Computed values

[DFT-r2SCAN] CeRu2CP in Cmcm: cell volume per atom = 15.1 Å³ per atom